Calculated properties

Ca3Ge2 in R-3 / DFT-r2SCAN / magnetic moment: 0.00 μB per formula unit
CsFeBr2F in I4/mmm / DFT-r2SCAN / magnetic moment: 0.00 μB per formula unit
tetragonal AcPtGe3 in I4mm, No. 107 / r²SCAN+rVV10 / magnetic moment: 0.00 μB per formula unit
tetragonal Co2O3 in I-4m2, No. 119 / r²SCAN+U+rVV10 / magnetic moment per formula unit: 0.00 μB
rhombohedral TbTlSe2 in R-3m, No. 166 / DFT-PBEsol (remark: other calculations of this phase find no net moment) / total magnetic moment per formula unit: 5.99 μB
tetragonal LaPtAl3 in I4mm, No. 107 / DFT-PBE / magnetic moment: 0.00 μB per formula unit
tetragonal Sr2ZrTiN4 in P4/nmm, No. 129 / HSEsol / total spin moment: 0.00 μB/formula unit
rhombohedral Tb5O4I3Cl4 in R-3, No. 148 / r²SCAN+rVV10 (remark: 4f moments left out) / total spin moment: 0.00 μB per formula unit
trigonal Ag2GeF6 in P-31m, No. 162 / r²SCAN+D4 / total spin moment: 0.00 μB per formula unit
monoclinic Ga2Al4O9 in C2/m, No. 12 / DFT-PBEsol / total spin moment per formula unit: 0.00 μB
monoclinic Rb2MgGeS4 in C2, No. 5 / r²SCAN+rVV10 / net magnetic moment: 0.00 μB/formula unit
double perovskite Ca2NiOsO6 / DFT-r2SCAN / total spin moment: 0.00 μB/formula unit
hexagonal KLiO in P63/mmc, No. 194 / DFT-HSE06 / magnetic moment per formula unit: 0.00 μB
tetragonal RuFe2Pd in P4/mmm, No. 123 / DFT-PBEsol (remark: not the ground state) / net moment per formula unit: 6.78 μB
tetragonal CuScTe2 in I-42d, No. 122 / HSE06+D3 / magnetic moment: 0.00 μB per formula unit
GdZn2SiGe in P4/mmm / DFT-PBEsol (remark: another spin order may be lower) / magnetic moment per formula unit: 6.94 μB